First-principles data

Sr2ZrPbO6 (Pmma, no. 51) by TM -> enthalpy of formation -2.64 eV atom⁻¹
Y2Mo4O15 (P2_1/c, no. 14) by r2SCAN -> enthalpy of formation -2.61 eV atom⁻¹
NH4CuCl3 (P-4m2, no. 115) by r2SCAN -> enthalpy of formation -0.68 eV atom⁻¹
Li2Pd (R-3m, no. 166) by optB86b-vdW -> enthalpy of formation -0.27 eV atom⁻¹
Ba4SrAu2 (Ima2) by r2SCAN -> enthalpy of formation -0.44 eV atom⁻¹
Co3Ru4Al (Im-3m, no. 229) by r2SCAN -> enthalpy of formation -0.01 eV atom⁻¹
Zr2AlSi (P2_1/m, no. 11) by r2SCAN -> enthalpy of formation -0.79 eV atom⁻¹
Cu(NH3)Cl (I2_13, no. 199) by r²SCAN+rVV10 -> enthalpy of formation -0.53 eV atom⁻¹
TiPtAg (I4mm) by LDA -> enthalpy of formation -0.54 eV atom⁻¹
ZrIrCuZn (I-4m2) by HSE06 -> enthalpy of formation -0.47 eV atom⁻¹
Na2H2P2O6·6H2O (C2/c) by r²SCAN+rVV10 -> enthalpy of formation -1.45 eV atom⁻¹
LaSn4 (Imma) by r2SCAN -> enthalpy of formation -0.39 eV atom⁻¹
Ti6InSn (P-6m2, no. 187) by r²SCAN+SOC -> enthalpy of formation -0.27 eV atom⁻¹
TiSnPtS6 (P-31c, no. 163) by optB88-vdW (remark: doubtful: it includes the strain energy of another functional's geometry) -> enthalpy of formation -0.93 eV atom⁻¹
CsAgH4N2 (Pm, no. 6) by PET-OMAD-S (machine-learned potential) -> enthalpy of formation -0.11 eV atom⁻¹
SrZnSb3 (P21/m), no spin by r2SCAN -> enthalpy of formation -0.48 eV atom⁻¹